[DFT-r2SCAN] Y2IrSe in No. 166: unscreened free-electron (Drude) plasma energy = 4.00 eV, lowest unscreened intraband plasma energy over electric-field directions = 3.83 eV, lowest plasmon energy = 12.98 eV, solar absorptivity of the opaque material = 57 %, visible transmittance T_vis at a film thickness of 10 nm = 39 %, energy width ΔE of the hyperbolic window = 0.00 eV
[DFT-HSE06] LaNiBi in F-43m, (110) surface, 7.0 Å film: valence band maximum below the vacuum level = 3.58 eV